Calculated properties

compound	symmetry	method	result
cubic vanadium	Im-3m	GGA-PBEsol	volume of the conventional unit cell 25.89 Å³; number of atoms in the cell 2
YZnSn2	P4/nmm	rev-vdW-DF2	volume of the conventional unit cell (Z = 2) 184.6 Å³
monoclinic Al4GaBP6	Cm	r²SCAN	volume of the conventional unit cell 453.2 Å³; number of formula units Z 2
Au2HgGeS4	I-42m	r²SCAN	volume of the conventional unit cell (16 atoms) 364.5 Å³
triclinic AgYNa2I2Br4	P1	SOGGA	volume of the conventional unit cell 321.1 Å³; number of formula units Z 1; volume per atom 32.11 Å³
monoclinic AgSr6N	C2/m	PET-MAD-S 1.6 (machine-learned potential)	volume of the conventional unit cell (Z = 2) 641.9 Å³
monoclinic Cd3Te2Se	Cc	r²SCAN+rVV10	volume of the conventional unit cell (24 atoms) 777.4 Å³
rhombohedral indium monotelluride	R3m	LDA	volume of the conventional unit cell (hexagonal axes) 411.0 Å³; number of atoms in the cell 12; volume per atom 34.25 Å³
orthorhombic Au2VNb2	Fmmm	PET-OMAD-S (machine-learned potential)	volume of the conventional unit cell (20 atoms) 327.6 Å³
VNiPt2	P4/mmm	r²SCAN	volume of the conventional unit cell 54.48 Å³; number of formula units Z 1; volume per atom 13.62 Å³
orthorhombic Ta3HfC4	Cmmm	PET-OMat-S (machine-learned potential)	volume of the conventional unit cell 184.1 Å³; number of atoms in the cell 16
hexagonal Co3YB2	P6/mmm	r²SCAN+D4	volume of the conventional unit cell (6 atoms) 63.90 Å³
ZnFe2(AsO4)2(OH)2	P21/c	r²SCAN+U	volume of the conventional unit cell 376.0 Å³; number of atoms in the cell 34; volume per atom 11.06 Å³
trigonal Ti6O7	P3121	r²SCAN	volume of the conventional unit cell 414.6 Å³; number of atoms in the cell 39
hexagonal ScRbO2	P63/mmc	BEEF-vdW	volume of the conventional unit cell 121.9 Å³; number of atoms in the cell 8; volume per atom 15.24 Å³
tetragonal GaCu2BSe4	I-4	MACE-MPA-0 (machine-learned potential)	volume of the conventional unit cell (16 atoms) 321.3 Å³